First-principles data

Calculations on GeAlSbSe (P3m1) with HSE06+D3(BJ) yield a theoretical band-gap energy of 0.94 eV. With hybrid DFT (HSE06), we obtain for Li2TiV3O8 (R-3m) a theoretical band-gap energy of 0.65 eV. Calculations on KLaZrSnO6 (I-4) with DFT (r2SCAN) yield a theoretical band-gap energy of 4.47 eV. Calculations on Na6OSI2 (Fm-3m) with hybrid DFT (HSE06) yield a theoretical band-gap energy of 3.42 eV. Calculations on PbMgNpO6 (P-31c) with hybrid DFT (HSE06) yield a theoretical band-gap energy of 2.62 eV. Calculations on Ir5Pt3Ni2 (Cm) (ordering with Cm symmetry, 50% of pairs unlike) with DFT (r2SCAN) yield a theoretical band-gap energy of 0.00 eV. With hybrid DFT (HSE06), we obtain for C14H16N10O8S2 (P-1) a theoretical band-gap energy of 3.12 eV. With hybrid DFT (HSE06), we obtain for Pd8Se2S (C2/m) a theoretical band-gap energy of 0.00 eV.